Computed values

According to DFT-r2SCAN, AlHSe (P2_1/m) has a density of 3.28 g/cm³, an energy above competing phases of -1 meV/atom and a cohesive energy of 3.41 eV/atom. At the DFT-r2SCAN level, Mg2Cu4ZnPb (P63/mmc) shows a density of 7.74 g/cm³, an energy above competing phases of 118 meV/atom, a cohesive energy of 2.92 eV/atom and a states at Fermi level of 0.21 per eV per atom. According to r2SCAN+rVV10, ordered Cs0.2Rb0.8Cl (Pmmn) has a density of 2.91 g/cm³, an energy above competing phases of 50 meV/atom and a cohesive energy of 3.31 eV/atom. According to DFT-HSE06, Si5O25P6 (R-3) has a computed band gap of 7.85 eV. At the DFT-r2SCAN level, RhCuAl (F-43m) shows a lowest optical phonon at the zone centre (negative if imaginary) of 190.6 cm⁻¹, an electron-phonon coupling constant λ of 0.633 and an electrons' mean free path at 300 K of 5.214 nm. At the derived from G0W0@HSE06 level, VK3O4 (I-42m) shows a widening of HSE06's gap by G0W0 of 1.27 eV. At the revPBE level, NbMoAlC (P-6m2) (remark: doubtful: it includes the strain energy of another functional's geometry) shows a formation energy of -0.40 eV per atom. According to r2SCAN+rVV10, antifluorite Na2S has a lowest optical vibration at Γ of 196 cm⁻¹, a highest vibration at Γ, with the longitudinal shift of 300 cm⁻¹ and a mean frequency of the polar vibrations of 218 cm⁻¹.